The (10-11) surface of In1 Sn2 V9 (P-3c1) was studied in PBEsol, where its E_surf equals 2.03 J m-2.
Ba2 N1 Sb1 Zn1 (P2₁/m) (temp. 300 K) was studied in r²SCAN+rVV10, where its median mean free path (MFP) of heat-conducting phonons equals 23 nm, its median velocity of the phonons responsible for heat conduction equals 1.9 km s⁻¹ and its median τ of heat-carrying phonons equals 11 ps.
A F-on-O substitution (FO) in Cu2 O1 (Pn-3m) was studied in HSE06, where its transition level ε(+/0) measured from the VBM equals 0.61 eV, its transition level ε(+/0) measured down from the CBM equals 1.42 eV, its transition level ε(0/−) measured from the VBM equals 0.76 eV and its transition level ε(0/−) measured down from the CBM equals 1.27 eV.
Within r2SCAN, Ga3 Mg2 Mo1 (Cmcm) is found to have a bulk modulus B_0 of 97 GPa.
Within r2SCAN, In1 N2 Y3 (P6₃/mmc) is found to have an interband part of Im ε(ω) at a photon energy of 0.5 eV of 17, an interband part of Im ε(ω) at a photon energy of 0.75 eV of 9.6, an interband part of Im ε(ω) at a photon energy of 1 eV of 11, an interband part of Im ε(ω) at a photon energy of 1.25 eV of 16, an interband part of Im ε(ω) at a photon energy of 1.5 eV of 15 and an interband part of Im ε(ω) at a photon energy of 2 eV of 11.
Ni₃S₂ (10-11) [R32] on top of Pb₂ZrTiO₆ (110) [I4mm] [perovskite (100)] was studied in r²SCAN+rVV10, where its closest atomic contact across the interface equals 2.01 Å and its dipole-induced potential shift at the interface equals 0.94 eV.
La1 Na2 Se4 Y1 (P2/m) was studied in MACE-MPA-0 (machine-learned potential), where its lowest zone-center optical phonon frequency (negative if imaginary) equals 63.32 cm^-1.
Within HSE06+D3, a 2D slab of Ga2 Te5 (Cmc2₁) (1-layer) is found to have an energy of cleavage of 0.21 J m-2.
Mo1 Ta4 Zr1 (Amm2) (+3% equibiaxial strain in (010), other strain components zero) was studied in r2SCAN, where its density of states within about 0.2 eV of the Fermi energy equals 1.301 states/eV per atom, its total energy per atom referenced to zero strain equals 36.82 meV/atom and its average in-plane stress (σ_xx + σ_yy)/2 (tensile > 0) equals 10.09 GPa.
Within HSE06, F6 Sn2 Zn1 (C2/m) is found to have a calculated energy band gap of an isolated layer of 4.61 eV.
Cl5 In2 K3 (I4/mmm) was studied in PET-OMat-S (machine-learned potential), where its V/N equals 33.0 A^3/atom.
Within r²SCAN+rVV10 shifted to the HSE06 gap, As1 Ga2 Se4 (P4/nnc) is found to have an ordinary refractive index at 589 nm of 3.74 and an index of refraction for c-polarized light (589 nm) of 3.09.